First-principles data

O6 Sn1 Sr2 Ti1 (space group C2/m, no. 12) by MACE-MPA-0 (machine-learned potential) => volume of the conventional unit cell (20 atoms) 258.4 Å³, volume per atom 12.92 Å³
Zr<sub>2</sub>CSe MAX phase (space group P6<sub>3</sub>/mmc, no. 194) by DFT-r2SCAN => volume of the unit cell (Z = 2) 132.0 Å³
Ge1 Pt2 Si1 (space group P4/mmm, no. 123) by DFT-PBE => volume of the conventional unit cell 63.41 Å³, number of formula units Z 1
Ge1 Ru2 Si1 Y1 (space group Fmm2, no. 42) by DFT-r2SCAN => volume of the conventional unit cell 341.2 Å³, number of formula units Z 4
Cr2 Lu1 Si2 (space group I4/mmm, no. 139) by DFT-r2SCAN => volume of the conventional unit cell 162.6 Å³, number of atoms in the cell 10
Hf1 Mo1 N2 (space group P-6m2, no. 187) by DFT-PBEsol => volume of the unit cell (Z = 1) 42.18 Å³
LiCa2N8 (space group P4/mmm) by DFT-r2SCAN => volume of the unit cell 136.7 Å³, number of atoms in the cell 11
Cd1 Ga6 Hf3 Hg2 (space group C2/m, no. 12) by DFT-r2SCAN => volume of the conventional unit cell (24 atoms) 432.6 Å³, volume per atom 18.03 Å³
Li1 Nb1 Os1 Si1 (space group F-43m, no. 216) by HSE03 => volume of the conventional unit cell (Z = 4) 218.5 Å³, volume per atom 13.66 Å³
cubic HgF<sub>2</sub> by revPBE+D3 => cell volume V 179.5 Å³, number of formula units Z 4
simple cubic Sb by PET-MAD-S 1.6 (machine-learned potential) => conventional cell volume (1 atom) 29.27 Å³, volume per atom 29.27 Å³
ordered Sr<sub>0.5</sub>Ca<sub>1.5</sub>Pb<sub>3</sub>Ga (space group R3m, no. 160) by MS-PBEl => cell volume V (hexagonal axes) 1091 Å³, number of atoms in the cell 36, volume per atom 30.31 Å³